Computed values

We ran r2SCAN with spin-orbit coupling on orthorhombic gallium(III) telluride (space group Imm2) and found that its spin splitting at the top of the valence band with the r2SCAN meta-GGA is 0.000 meV, its linear spin-splitting coefficient at the valence band maximum (r2SCAN) is 0.20 eV Å, its Rashba contribution to the spin texture at the valence band edge (r2SCAN) is 30 %, its proportion of spin along one axis at the top of the valence band (r2SCAN meta-GGA) is 96 % and its overall single-axis fraction of the VBM spin texture (r2SCAN) is 96 %.